r²SCAN run on BaBiInO6Sr (P4_2/nnm) finished: minimum bismuth–oxygen bond distance d_min = 2.10 Å, minimum indium–oxygen bond distance d_min = 2.15 Å, minimum strontium–oxygen bond distance d_min = 2.53 Å, minimum barium–oxygen bond distance d_min = 2.76 Å
HSE run on Bi2CdHf6 (P-62m) finished: theoretical bandgap = 0.0 eV
r²SCAN+DMFT at 600 K run on Ba5KNi6O18 (P-62m), double counting: following, bands: r2scan, kelvin: 600 finished: magnetic-ion character at the poorer band edge in DMFT, set to 0 if gapless or if a wide band determines the gap = 0.00 %
WC run on MgSr4Zn3 (Pmm2), La-for-Sr substitution (La_Sr) (next to 2 Mg and 5 Zn), 1-in-16 replacement (remark: doubtful: it includes the strain energy of another functional's geometry) finished: ΔE_sub = 0.1 eV
HSE06 with r²SCAN's spin-orbit shift run on SiH/BiTeCl vdW heterojunction (remark: unreliable, as it has next to no gap) finished: theoretical band gap E_g of the bottom layer = 1.54 eV, theoretical band gap E_g of the top layer = 2.91 eV
r²SCAN + SOC run on AlGaSb2 (P-4m2), mobile electrons (remark: The undoped crystal's own electrons and holes change the coefficient by 10 μV/K or more up to 10¹⁸ per cm³ at 900 K, and the second set's often at heavier doping and lower temperature too. Those values hang on the gap, and on giving electrons and holes the same relaxation time. r2SCAN usually makes a gap too narrow. HSE06 gives these bands a gap of 0.86 eV) finished: thermoelectric power at 600 K and a carrier density of 1e+18 cm⁻³ = -409 μV/K, thermoelectric power at 600 K and a carrier density of 1e+19 cm⁻³ = -226 μV/K, thermoelectric power at 600 K and a carrier density of 1e+20 cm⁻³ = -104 μV/K
HSE run on Cu2S3SeSnZn (Cm) finished: theoretical smallest direct gap = 1.09 eV, density ρ = 4.82 g cm⁻³, E_compound − E_competing phases = 7 meV atom⁻¹
r²SCAN+rVV10 run on AsOPtSr4 (I4mm) finished: O 2p electron count per atom (filled states) = 5.4, occupied O 2p band centre relative to E_F = -4.16 eV
GGA-PBEsol run on Ta4Ti (R-3m), -2.4% isotropic strain within the (0001) plane finished: D(E) averaged from about 0.2 eV below to about 0.2 eV above E_F = 1.554 states/eV per atom, strain-induced change in total energy = 19.36 meV atom⁻¹, half-trace of the in-plane stress tensor (compression negative) = -7.059 GPa
r²SCAN run on Ga5MgO8(110) surface (F-43m), terminated by half a plane of O, with half a plane of Ga, half a plane of O and MgGa3O4 beneath finished: mean tensile surface stress (τ_11 + τ_22)/2 = 2.4 N/m
r²SCAN run on AlLi5S4 (P2_1/m) finished: V/N = 17 A^3/atom
r²SCAN+rVV10 run on C10H13BrO4S (P-1) finished: ⟨q_Bader⟩(C) = 0.18 e, ⟨q_Bader⟩(H) = 0.07 e, ⟨q_Bader⟩(O) = -1.27 e, ⟨q_Bader⟩(S) = 2.54 e, ⟨q_Bader⟩(Br) = -0.12 e
r²SCAN run on N2PuSr (P6_3/mmc) finished: energy above the convex hull = 8 meV atom⁻¹, cohesive energy of the solid = 4.97 eV per atom, density ρ = 9.07 g cm⁻³, formation energy with SOC = -1.315 eV per atom
r²SCAN run on Sc5Sn3S (P63/mcm) finished: color coordinate L* = 76, CIELAB a* = -1, b* value = 6, chroma in the CIE L*a*b* colour space = 6
r²SCAN + SOC run on AgGaTeSe (I212121) (remark: The undoped crystal's own electrons and holes change the coefficient by 10 μV/K or more up to 10¹⁸ per cm³ at 900 K, and the second set's often at heavier doping and lower temperature too. Those values hang on the gap, and on giving electrons and holes the same relaxation time. r2SCAN usually makes a gap too narrow. HSE06 gives these bands a gap of 1.18 eV) finished: intrinsic Seebeck coefficient at 600 K with DOS scattering = -596 μV/K, intrinsic Seebeck coefficient at 900 K with DOS scattering = -389 μV/K
r²SCAN run on NbNi2Ti2Zn2 (R-3m) finished: reflectivity (450 nm) = 52 %, reflectivity (550 nm) = 52 %, reflectivity (633 nm) = 51 %, reflectivity (650 nm) = 51 %
optPBE-vdW run on AgLi3Lu4S8 (P-3m1) finished: V/N = 20 A^3/atom
r²SCAN+rVV10 shifted to the HSE06 gap run on Ag2BaGeSe3Te (P1) finished: principal refractive index at 589 nm (42° from a) = 2.91, refractive index at 589 nm in a direction 33° from the b axis = 3.17, refractive index n for 589 nm light polarised at 48° to the c axis = 3.27
r²SCAN run on Al3Nb12Pt (Pmmm) finished: ω_p = 2.86 eV, Fermi-surface rms average of v_F = 2.18 ×10⁵ m/s, interconnect figure of merit ρλ = 14.4 ×10⁻¹⁶ Ω m², plasma frequency along the direction where it is lowest = 2.51 eV, Drude plasma energy (maximum over directions) = 3.06 eV, resistivity–mean free path product along the best axis = 13.0 ×10⁻¹⁶ Ω m²
r²SCAN+U run on Mg4Co5Te3O18 (C2/c) finished: magnitude of the Co spin magnetic moment with spin-orbit coupling = 2.55 μ_B
PBEsol+DMFT run on manganese disulfide (MnS2) (P-3m1) finished: largest persistent d-electron local moment in the paramagnet = 2.947 μ_B, largest instantaneous d-shell magnetic moment = 3.215 μ_B
r²SCAN run on Ni5SnTe2 (I4/mmm) finished: bandwidth of spin-wave excitations = 243 meV
r²SCAN run on BrCs2F6Na (I4/mmm) finished: in-plane (ab) electron effective mass = 2.5 mₑ, conduction-band effective mass along c = 24 mₑ
HLE17 run on KTO (KTaO3) (C2/c) finished: theoretical bandgap = 3.5 eV [measured: KTaO3 (perovskite, Pm-3m): band gap = 3.5 eV (approximate)]